We ran r2SCANh on Li5Nb5WO18 (space group P3) and found that its volume of the unit cell (29 atoms) is 313.2 Å³.